Computed values

At the r2SCAN meta-GGA level, MnS2Sc2Se2 (Cm, No. 8) shows a largest site-resolved magnetic moment of 4.30 μB, a μ0M of 0.00 T and an energy of the lowest non-ferromagnetic order relative to the ferromagnetic state of -16 meV per magnetic atom.

At the r2SCAN+U level, Ba2MnO5Ti (Ima2, No. 46) shows a largest site-resolved magnetic moment of 3.68 μB, a μ0M of 0.00 T and an energy of the lowest non-ferromagnetic order relative to the ferromagnetic state of -121 meV per magnetic atom.

According to r2SCAN meta-GGA, Cd3Sm4 (R-3, No. 148) (remark: 4f moments left out) has a largest site-resolved magnetic moment of 0.44 μB, a μ0M of 0.11 T and an absolute spin polarisation at the Fermi level of 31 %.

At the r2SCAN+U level, Nb2VO5 (Pca21) shows a largest site-resolved magnetic moment of 2.14 μB, a μ0M of 0.00 T and an energy of the lowest non-ferromagnetic order relative to the ferromagnetic state of -41 meV per magnetic atom.

At the r2SCAN meta-GGA level, Sc2Ir2O7 (Fd-3m) shows a largest site-resolved magnetic moment of 0.49 μB, a μ0M of 0.19 T, an absolute spin polarisation at the Fermi level of 98 % and an energy of the lowest non-ferromagnetic order relative to the ferromagnetic state of 7 meV per magnetic atom.

According to r2SCAN meta-GGA, AgHf7O16 (P1, No. 1) (remark: the magnetic order is undecided) has a largest site-resolved magnetic moment of 0.41 μB, a μ0M of 0.04 T and an energy of the lowest non-ferromagnetic order relative to the ferromagnetic state of -1 meV per magnetic atom.

According to r2SCAN meta-GGA, Co3Cu2Y (P6/mmm, No. 191) has a largest site-resolved magnetic moment of 1.74 μB, a μ0M of 0.00 T, an absolute spin polarisation at the Fermi level of 0.00 % and an energy of the lowest non-ferromagnetic order relative to the ferromagnetic state of -10 meV per magnetic atom.

According to r2SCAN meta-GGA, B2MnTa2 (P4/mbm, No. 127) has a largest site-resolved magnetic moment of 1.36 μB, a μ0M of 0.00 T, an absolute spin polarisation at the Fermi level of 0.00 % and an energy of the lowest non-ferromagnetic order relative to the ferromagnetic state of -27 meV per magnetic atom.

According to r2SCAN+U, Mn2O8V3 (P63, No. 173) has a largest site-resolved magnetic moment of 4.11 μB, a μ0M of 1.05 T and an energy of the lowest non-ferromagnetic order relative to the ferromagnetic state of 2 meV per magnetic atom.

At the r2SCAN meta-GGA level, Sc5Tl4 (P63/mcm, No. 193) (remark: the magnetic order is undecided) shows a largest site-resolved magnetic moment of 0.21 μB, a μ0M of 0.05 T, an absolute spin polarisation at the Fermi level of 34 % and an energy of the lowest non-ferromagnetic order relative to the ferromagnetic state of 1 meV per magnetic atom.

At the r2SCAN meta-GGA level, B2 GdZn shows a largest site-resolved magnetic moment of 7.29 μB, a μ0M of 1.96 T, an absolute spin polarisation at the Fermi level of 12 % and an energy of the lowest non-ferromagnetic order relative to the ferromagnetic state of 34 meV per magnetic atom. Experiment gives GdZn (Pm-3m) a saturation moment per atom of 3.35 μB (CsCl type).

At the r2SCAN+U level, MgMoO6Y2 (Pmmn, No. 59) shows a largest site-resolved magnetic moment of 0.98 μB, a μ0M of 0.00 T and an energy of the lowest non-ferromagnetic order relative to the ferromagnetic state of -57 meV per magnetic atom.